DFT results

Within r2SCAN, a (111̄) slab of PbIn₁₆Se₇S₁₆ [C2] (remark: perhaps lowered by a distortion) is found to have a surface energy γ of 0.36 J/m2.
Within r2SCAN shifted to the HSE06 gap, TmCuS2 [Pnma] is found to have a refractive index n_a at 589 nm of 2.65, a refractive index n_b at 589 nm of 2.81 and an index of refraction along c at a wavelength of 589 nm of 2.83.
KSO3Cl [P-3m1] was studied in r2SCAN + spin-orbit coupling, where its VB spin splitting equals 0.00 meV, its VB spin-splitting coefficient α equals 0.00 eV Å, its SOC-induced conduction-band spin splitting equals 0.00 meV and its CB spin-splitting coefficient α equals 0.00 eV Å.
Within r2SCAN, Sr₂ZnMnO₂S₂ [P3m1] (T/K = 300) is found to have a κ_ph ∥ a of 5.6 W m⁻¹ K⁻¹, a phonon thermal conductivity along b of 5.6 W m⁻¹ K⁻¹ and a lattice thermal conductivity along the c axis of 4.6 W m⁻¹ K⁻¹.
AlO(OH) [Pmn21] was studied in r2SCAN, where its first moment of the normalized aluminum partial phonon density of states equals 422 cm-1, its first moment of the normalized oxygen partial phonon density of states equals 531 cm-1 and its first moment of the normalized hydrogen partial phonon density of states equals 1686 cm-1.
NaY(BH₄)₄ (sodium yttrium borohydride) [Cmcm] was studied in r2SCAN, where its EFG V_zz (Na) equals -0.94 ×10²¹ V/m², its (V_xx − V_yy)/V_zz at the Na site equals 0.44, its Na NQCC (absolute value) equals 2.35 MHz, its Na NQR frequency ν_NQR (highest line) equals 1.21 MHz, its EFG V_zz (Y) equals 0.85 ×10²¹ V/m² and its (V_xx − V_yy)/V_zz at the Y site equals 0.99.
Within r2SCAN + spin-orbit coupling, Na₃(CO₃)F [R3̄c] is found to have a VB spin splitting of 0.00 meV, a VB spin-splitting coefficient α of 0.00 eV Å, a SOC-induced conduction-band spin splitting of 0.00 meV and a CB spin-splitting coefficient α of 0.00 eV Å.
Within r2SCAN, K₂IrCl₅·H₂O [Pnma] is found to have a largest phonon frequency in the Brillouin zone of 3457 cm-1, a highest zone-center longitudinal optical phonon frequency of 3457 cm-1, a phonon band center of 456 cm-1, a Debye temp. (from avg. phonon frequency) of 875 K, a maximum phonon gap of 1757 cm-1 and a ZPVE of 84.9 meV/atom.